Computed values

r²SCAN run on monoclinic Ca2ScPuO6 (P2_1/c) finished: total magnetic moment per atom = 0.3 μ_B/atom
r2SCAN+rVV10 shifted to the HSE06 gap run on orthorhombic Sr3CaPo4 (Cmmm) finished: theoretical excess of the optical onset over the energy gap = 0.52 eV, absorption threshold for vertical transitions at α = 10 μm⁻¹ = 3.13 eV, α at 589 nm (direct transitions only) = 0.00 per μm, ideal solar cell efficiency for a 0.5 μm thick absorber with direct absorption only = 7.0 %
r2SCAN with spin–orbit coupling run on monoclinic BaAgAuSiTe4 (C2), hole carriers (remark: The undoped crystal's own electrons and holes change the coefficient by 10 μV/K or more up to 10¹⁸ per cm³ at 300 K, up to 10¹⁹ at 600 K and up to 10¹⁹ at 900 K, and the second set's often at heavier doping and lower temperature too. Those values hang on the gap, and on giving electrons and holes the same relaxation time. r2SCAN usually makes a gap too narrow. HSE06 gives these bands a gap of 0.44 eV) finished: (PF/τ)_max (300 K) = 5.2 ×10¹⁰ W/(m K² s), (PF/τ)_max (600 K) = 11 ×10¹⁰ W/(m K² s), (PF/τ)_max (900 K) = 16 ×10¹⁰ W/(m K² s)
r2SCAN with HSE06 band edges run on hexagonal Zr2N2Se (P6_3/mmc), point defect Se_{N} finished: E(0/+1) - E_VBM = 1.14 eV, donor ionization energy (0/+1) = 0.01 eV
r²SCAN run on orthorhombic CeNi2Cu2Al (Cmmm), (110) surface finished: E_ads(O) from r2SCAN = -2.60 eV, E_ads(C) from r2SCAN = 2.06 eV, r2SCAN adsorption energy of C relative to that of O = 4.656 eV
r²SCAN run on TaMoO4 (Cmmm) finished: magnetic transition temperature (MFA) = 501 K, Weiss temperature = -577 K, total magnon bandwidth W_mag = 108 meV, maximum spin wave speed c_max = 51 km/s, spin-wave velocity along the slowest direction = 7.2 km/s
r2SCAN+rVV10 run on tetragonal Y2AuSb4 (P-4m2) finished: Sb 5p orbital occupancy per atom = 3.5, normalized first moment of the occupied Sb 5p projected density of states about E_F = -2.80 eV
r²SCAN run on Sr2Au4GaSi3 (P-4m2) finished: shear modulus of elasticity = 39.0 GPa, modulus of elasticity in tension = 102 GPa, negative ratio of transverse to axial strain = 0.31, crystal density = 9.18 g/cm3, bulk modulus (K) = 90.7 GPa, A^U = 0.30
r2SCAN+rVV10 run on tetragonal AgIn2Se4 (P-42m) finished: electronic density of states at the Fermi level N(E_F) = 0.61 per eV per atom
r2SCAN+rVV10 run on tetragonal Hg2SnSiAs4 (I-4) finished: Hg 5d partial density of states at the Fermi level per eV per Hg atom = 0.00, Sn 5s partial density of states at the Fermi level per eV per Sn atom = 0.00, Sn 5p partial density of states at the Fermi level per eV per Sn atom = 0.00, Si 3p partial density of states at the Fermi level per eV per Si atom = 0.00, As 4s partial density of states at the Fermi level per eV per As atom = 0.00, As 4p partial density of states at the Fermi level per eV per As atom = 0.003
HSE run on Ca3TeO6 (P21/c) finished: ε_∞ = 3.29, optical index n = 1.81, birefringence δ = 0.018, optical reflectivity at photon energies below E_g = 0.084, electronic polarizability α_e = 13.4 Å³ per formula unit
r²SCAN run on hexagonal In3Zr6N4 (P6_3/mmc) finished: total magnetic moment per atom = 0.0 μ_B/atom
EAM (force field) run on tetragonal Ni5Ag (P4/mmm) finished: atomic volume = 12 Å³ per atom
r²SCAN run on orthorhombic SrYCuSeS2 (Cmcm) finished: conduction-band effective mass = 0.71 m₀
r2SCAN with HSE06 band edges run on tetragonal barium yttrium tantalate, point defect Ba_{Y} finished: 0–0 transition energy for electron capture starting from charge state 0 = 3.92 eV, structural relaxation energy after a defect of charge 0 captures an electron = 1.60 eV, mean energy of the phonons coupled to electron capture by a center of charge 0 = 53 meV, configuration-coordinate crossing-point barrier for electron capture by the 0 charge state = 0.84 eV, vertical emission energy for radiative electron capture by the 0 state = 2.32 eV, emission FWHM at 300 K for electron capture in charge state 0 = 0.78 eV
HSE run on sapphire (aluminum(III) oxide), (Y_{Al}–N_{O}) defect complex finished: E(0/+1) - E_VBM = 1.79 eV, donor ionization energy (0/+1) = 6.31 eV, acceptor ionization energy (−1/0) = 3.28 eV, E_CBM - E(−1/0) = 4.83 eV
OFR2 run on tetragonal Mo3Cr2 (P4/mmm), under uniaxial strain of -1.2% in the [001] direction finished: atomic volume = 14 Å³ per atom
r²SCAN run on tetragonal PdPtSb (P4/nmm) finished: Sb quadrupolar coupling constant C_Q (absolute value) = 153 MHz, highest ν_NQR(Sb) = 46.0 MHz
r2SCAN+rVV10 run on Nb21S8(100)/Al4C3(0001) finished: smallest cross-interface atomic separation = 2.22 Å, dipole-induced potential shift at the interface = 0.647 eV
r2SCAN+rVV10 run on In2GaPuI6 (R3) finished: first-neighbor distance r(Pu–I) = 3.08 Å, first-neighbor distance r(Ga–I) = 3.19 Å, first-neighbor distance r(In–I) = 3.46 Å
r²SCAN run on tetragonal LaBiCu2O2Te2 (P4mm) finished: minimum optical phonon frequency ω_min at the Γ point (imaginary modes negative) = 11.41 cm⁻¹
r²SCAN run on monoclinic Y2IrGa6 (C2/m) finished: electronic density of states at the Fermi level N(E_F) = 0.41 per eV per atom
r²SCAN run on monoclinic Ho2HgO4 (C2/m), T = 600 K finished: frequency at 50% cumulative lattice thermal conductivity = 42 cm⁻¹, frequency at 90% cumulative lattice thermal conductivity = 153 cm⁻¹
HSE06 with spin–orbit coupling run on chalcopyrite InGaP2 (I-42d), holes finished: thermopower S with 1e+18 carriers/cm³ at 600 K = 618 μV K⁻¹, thermopower S with 1e+19 carriers/cm³ at 600 K = 421 μV K⁻¹, thermopower S with 1e+20 carriers/cm³ at 600 K = 234 μV K⁻¹, thermopower S with 1e+21 carriers/cm³ at 600 K = 85 μV K⁻¹